When Mn₅Ta₄Ti (space group P4/mmm, No. 123) is calculated with r2SCAN, the convex hull distance ΔE_hull is 11 meV/atom, the atomization energy per atom is 5.39 eV per atom, the N(E_F) is 0.49 per eV per atom, the bare Sommerfeld coefficient is 11.6 mJ/(mol K²), the volumetric mass density is 12.49 g cm⁻³ and the spin-orbit-corrected formation energy per atom is -0.134 eV per atom. We ran r2SCAN on LaNi₃Zn₉ (space group C2/m, No. 12) and found that its convex hull distance ΔE_hull is 47 meV/atom, its atomization energy per atom is 2.66 eV per atom, its N(E_F) is 0.46 per eV per atom, its bare Sommerfeld coefficient is 14.0 mJ/(mol K²) and its volumetric mass density is 7.90 g cm⁻³. When AgAs₂Zr₆ (space group P6̄2m, No. 189) is calculated with r2SCAN, the convex hull distance ΔE_hull is 109 meV/atom, the atomization energy per atom is 5.39 eV per atom, the N(E_F) is 0.73 per eV per atom, the bare Sommerfeld coefficient is 15.48 mJ/(mol K²) and the volumetric mass density is 7.25 g cm⁻³. When CuPt₃Rh₄ (space group C2/m, No. 12) is calculated with r2SCAN, the convex hull distance ΔE_hull is 56 meV/atom, the atomization energy per atom is 5.35 eV per atom, the N(E_F) is 1.22 per eV per atom, the bare Sommerfeld coefficient is 23.04 mJ/(mol K²), the volumetric mass density is 15.63 g cm⁻³ and the spin-orbit-corrected formation energy per atom is -0.023 eV per atom. We ran r2SCAN on B2 OsTi and found that its convex hull distance ΔE_hull is 0.0 meV/atom, its atomization energy per atom is 7.21 eV per atom, its N(E_F) is 0.16 per eV per atom, its bare Sommerfeld coefficient is 0.78 mJ/(mol K²), its volumetric mass density is 13.52 g cm⁻³ and its spin-orbit-corrected formation energy per atom is -0.796 eV per atom. We ran r2SCAN on Ca2Ni3 (space group Immm) and found that its convex hull distance ΔE_hull is 22 meV/atom, its atomization energy per atom is 3.72 eV per atom, its N(E_F) is 0.57 per eV per atom, its bare Sommerfeld coefficient is 6.70 mJ/(mol K²) and its volumetric mass density is 4.81 g cm⁻³. When Ir₄La₂P₃Zn (space group P4̄m2, No. 115) is calculated with r2SCAN, the convex hull distance ΔE_hull is 56 meV/atom, the atomization energy per atom is 5.80 eV per atom, the N(E_F) is 0.41 per eV per atom, the bare Sommerfeld coefficient is 9.6 mJ/(mol K²), the volumetric mass density is 11.65 g cm⁻³ and the spin-orbit-corrected formation energy per atom is -0.983 eV per atom. We ran r2SCAN on Sc5Co2Zn (space group I4/mcm) and found that its convex hull distance ΔE_hull is 74 meV/atom, its atomization energy per atom is 4.07 eV per atom, its N(E_F) is 0.67 per eV per atom, its bare Sommerfeld coefficient is 12.64 mJ/(mol K²) and its volumetric mass density is 4.52 g cm⁻³.